Computed values

## α-Si3N4 (P31c)
the Bethe-Salpeter equation (on r2SCAN's bands) results
S1 exciton binding energy (BSE): 0.651 eV
exciton singlet–triplet splitting: 133.0 meV
total oscillator strength f_tot of the first bright exciton: 0.14 per nm³
offset above S1 of the lowest singlet exciton that is not optically dark: 383 meV
energy offset ΔE of the lowest optically bright exciton from the lowest singlet state: 451 meV
measured: Si3N4 (γ, spinel, Fd-3m): exciton binding energy 0.65 eV (approximate)

## Ca2Sn3O8 (R-3m), gap: G0W0
the Bethe-Salpeter equation (on r2SCAN's bands) results
S1 exciton binding energy (BSE): 0.439 eV
energy offset ΔE of the lowest optically bright exciton from the lowest singlet state: 67 meV
offset above S1 of the lowest singlet exciton that is not optically dark: 67 meV
total oscillator strength f_tot of the first bright exciton: 0.90 per nm³
oscillator strength f of the lowest-energy bright exciton, maximized over light polarization: 1.4 per nm³
exciton singlet–triplet splitting: 61.1 meV